{"formula": "BiNiSe", "sg": "P213", "xc": "r2SCAN", "cell volume V (12 atoms) [Å³]": 240.6}
{"formula": "Al3Ru4W", "sg": "#139", "xc": "PET-OMat-S (machine-learned potential)", "cell volume V [Å³]": 223.1, "number of atoms in the cell": 16}
{"formula": "Al2Co6Zr3Y", "sg": "#160", "xc": "r2SCAN", "cell volume V (hexagonal axes, Z = 3) [Å³]": 523.4, "volume per atom [Å³]": 14.54}
{"formula": "Ga4PSb3", "sg": "#115", "xc": "r2SCAN", "cell volume V [Å³]": 212.4, "number of formula units Z": 1, "volume per atom [Å³]": 26.55}
{"formula": "RhVO4", "sg": "Cm", "xc": "r2SCAN", "cell volume V (Z = 6) [Å³]": 365.0}
{"formula": "In3RhY3Ge2", "sg": "#189", "xc": "r2SCAN", "cell volume V (Z = 1) [Å³]": 197.0}
{"formula": "NiTiHf", "sg": "#62", "xc": "LDA", "cell volume V [Å³]": 185.8, "number of formula units Z": 4}
{"formula": "Dy2PbTe4", "sg": "#10", "xc": "HSE06", "cell volume V (7 atoms) [Å³]": 250.7}
{"formula": "InAu2Ge", "sg": "#59", "xc": "r2SCAN", "cell volume V [Å³]": 165.9, "number of atoms in the cell": 8}
{"formula": "Cu3GeO4", "sg": "#121", "xc": "r²SCAN+rVV10", "cell volume V [Å³]": 184.5, "number of formula units Z": 2}
{"formula": "ordered Hf0.5Zr0.5Se2", "sg": "#125", "xc": "MACE-MPA-0 (machine-learned potential)", "cell volume V (12 atoms) [Å³]": 290.8}
{"formula": "CuIn3", "sg": "P3m1", "xc": "PET-MAD-S 1.6 (machine-learned potential)", "cell volume V [Å³]": 263.0, "number of formula units Z": 3, "volume per atom [Å³]": 21.91}
{"formula": "BiPd6Nb", "sg": "#123", "xc": "r2SCAN", "cell volume V [Å³]": 130.7, "number of atoms in the cell": 8}
{"formula": "Cd4Zn2SeS3Te2", "sg": "C2", "xc": "LDA", "cell volume V (Z = 2) [Å³]": 613.5, "volume per atom [Å³]": 25.56}
{"formula": "Fe5Sc", "sg": "#191", "xc": "MACE-MPA-0 (machine-learned potential)", "cell volume V (Z = 1) [Å³]": 81.55}
{"formula": "β-LiAsSe2", "xc": "PET-OMAD-S (machine-learned potential)", "cell volume V [Å³]": 334.5, "number of formula units Z": 4, "volume per atom [Å³]": 20.91}